Calculated properties

| formula | space group | system | method | remark | result | measured |
|---|---|---|---|---|---|---|
| calcium selenite (CaSeO3) | P21/c | - | r2SCAN shifted to the HSE06 gap | - | refractive index at 589 nm for light polarized at 9° to a 1.77; RI at 589 nm (along b) 1.88; refractive index at 589 nm nearly normal to the ab plane 1.93 | - |
| Ag5(PO4)Te | P4/nmm | - | r²SCAN | - | one-dimensional rms displacement of Ag atoms at 0 K 0.050 Å; one-dimensional rms displacement of P atoms at 0 K 0.044 Å; one-dimensional rms displacement of O atoms at 0 K 0.062 Å; one-dimensional rms displacement of Te atoms at 0 K 0.040 Å | - |
| amorphous As40Ge18Se42 | - | - | r2SCAN+rVV10 | a learned potential made the glass | density 4.487 g/cm^3; Young's modulus 21.129 GPa; average coordination number 2.753; avg. bond length 2.437 Å; formation energy per atom -0.053 eV atom⁻¹ | - |
| ordered In0.5Ga0.5BN2 | I-42m | - | GGA-PBEsol | - | effective mass of electrons 0.28 mₑ | - |
| Er2Al3Ge4 | Cmce | - | r²SCAN | - | resistivity–mean free path product along the worst axis 71.3 ×10⁻¹⁶ Ω m² | - |
| NbCo2B2 | Cmc21 | - | r²SCAN | - | ΔHf -0.45 eV atom⁻¹ | - |
| Cr4GeC2As | P-6m2 | - | r²SCAN | - | ΔHf -0.08 eV atom⁻¹ | - |
| Ca4P2O (001) (I4/mmm) on top of CaF2 (111) (Fm-3m) | - | - | r2SCAN+rVV10 | - | work of separation (WoS) 0.607 J/m2; shortest distance across the interface 2.25 Å; potential step due to the interface dipole 0.349 eV | - |
| HfSn2S4Se2 | P-3m1 | - | DFT-LDA | - | calculated energy gap 0.53 eV | - |
| FeAlF6 | P-31c | - | r2SCAN+U | - | shear modulus 55.8 GPa; Young's modulus 128 GPa; Poisson's ratio 0.14; density 3.71 g/cm^3; bulk modulus B 56.8 GPa; universal anisotropy index A^U 0.69 | - |
| TbPdIn | P-62m | - | r²SCAN | - | absorption cross section per unit volume of a small sphere in water from 400 to 700 nm 17 μm²/μm³; absorption cross section per unit volume of a small sphere in water from 700 to 1350 nm 6.5 μm²/μm³ | - |
| amorphous As–Te (44 at.% As and 56 at.% Te) | - | - | r2SCAN+D3 | a learned potential made the glass | formation energy per atom 0.116 eV atom⁻¹ | - |
| Cs3Tl3PbBr8 | R-3m | - | r2SCAN+rVV10 | - | lead 6s band centre (filled states only, valence band top at zero) -6.23 eV; 6p orbital population per Pb atom (occupied states) 1.4; 4p orbital population per Br atom (occupied states) 5.5; bromine 4p band centre (filled states only, valence band top at zero) -1.27 eV | - |
| ordered Ta0.5Nb0.5C | R-3m | dilute Cu dopant | r²SCAN | - | Cu solution enthalpy 2.67 eV; solution energy of Cu at the solubility limit 2.67 eV; Cu-induced volume change per dopant atom 8.2 Å³; ΔH_sol(saturation) − ΔH_sol(elemental reference) 0.00 eV | - |
| BaYAgSe3 | Cmcm | - | r2SCAN+rVV10 | - | E_above_hull 0.0 meV per atom; cohesive energy of the solid 4.79 eV atom⁻¹; density 5.92 g/cm^3 | - |
| ordered LiAlS1.5Se0.5 | C2 | - | r2SCAN+D3(BJ)-ATM | - | static dielectric constant κ 6.5 | - |
| FeCr2Ti3(PO4)6 | P1 | - | r2SCAN+U | - | effective mass of electrons 35.00 mₑ | - |
| SmPdAl | Pnma | - | r²SCAN | - | palladium electric field gradient (Vzz) 15.2 ×10²¹ V/m²; asymmetry parameter of the electric field gradient at Pd 0.26; Pd quadrupolar coupling constant CQ (absolute value) 242 MHz; max. NQR freq. (Pd) 71.6 MHz; aluminum electric field gradient (Vzz) -1.18 ×10²¹ V/m²; asymmetry parameter of the electric field gradient at Al 0.16 | - |
| Sc2NiAl8 | P4/mmm | - | r²SCAN | - | scandium electric field gradient (Vzz) -0.04 ×10²¹ V/m²; asymmetry parameter of the electric field gradient at Sc 0.00; Sc quadrupolar coupling constant CQ (absolute value) 0.229 MHz; max. NQR freq. (Sc) 0.049 MHz; nickel electric field gradient (Vzz) 0.63 ×10²¹ V/m²; asymmetry parameter of the electric field gradient at Ni 0.00 | - |
| Cu2ZnSiTeS3 | Cm | at T = 300 K | r²SCAN | - | frequency ω at which the normalized cumulative κL of 100 nm grains reaches 50% 46 cm⁻¹; frequency ω at which the normalized cumulative κL of 100 nm grains reaches 90% 88 cm⁻¹ | - |
| AgNiTe2 | R-3m | - | r²SCAN | - | net magnetization 0.072 T; electron spin polarisation at εF 4 % | - |
| Rb2Sn2BiP | P3m1 | - | r2SCAN+rVV10 | - | 4p orbital population per Rb atom (occupied states) 6.0; occupied Rb 4p band center relative to the Fermi level -12.70 eV; 5s orbital population per Sn atom (occupied states) 1.6; occupied Sn 5s band center relative to the Fermi level -7.03 eV; 5p orbital population per Sn atom (occupied states) 2.5; occupied Sn 5p band center relative to the Fermi level -2.84 eV | - |
| Ni4AuIn | F-43m | - | r²SCAN | - | N(EF) 0.77 per eV per atom | - |
| ordered Sr0.25Ca0.75HfO3 | Pm | - | r²SCAN | signs depend on the cell's orientation | electro-optic coefficient r21 0.18 pm/V; electro-optic coefficient r23 -0.12 pm/V; electro-optic coefficient r33 -0.10 pm/V; electro-optic coefficient r13 0.00 pm/V | - |
| Sc5S6 | C2/m | - | r²SCAN | - | resistivity–mean free path product along the worst axis 19.7 ×10⁻¹⁶ Ω m² | - |
| K3Y2TiS6 | C2/m | - | r²SCAN | - | calculated energy gap 0.64 eV | - |
| zirconium disilicide (ZrSi2) | Fddd | (001) surface, top layer ZrSi2, then ZrSi2 | r²SCAN | - | E_vac − EF 3.28 eV | ZrSi2 (Cmcm): work function = 4.1 eV |
| HfGeO4 | P-4m2 | - | SCAN | doubtful | orientationally averaged effective hole mass (harmonic average) 1.624 mₑ | - |
| Zr2B3 | Cmcm | - | r²SCAN | - | density 6.17 g/cm^3; E_hull (compound itself excluded from the hull) 28 meV per atom; cohesive energy of the solid 6.92 eV atom⁻¹; DOS at the Fermi level 0.34 per eV per atom | - |
| CdLa2SiO6 | R-3 | - | GGA-PBEsol | - | frequency of the lowest Γ-point optical mode (negative values denote imaginary frequencies) 91.59 cm⁻¹; average high-frequency dielectric constant 4.929; n_avg (long-wavelength limit, mean over directions) 2.220; birefringence Δn (ne − no) -0.082 | - |
| Gd7CoI12 | P1 | at T = 600 K | r2SCAN+rVV10 | - | size of cubic forces relative to harmonic forces in per cent for classical thermal motion 29; 4ph percentage of the scattering rate of heat-carrying modes 12; percentage of lattice thermal conductivity from wave-like tunnelling 30 | - |
| La3Cu2Sn4 | C2/m | - | r²SCAN | - | ε″ (interband, 3 eV) 15; ε″ (interband, 5 eV) 9.2 | - |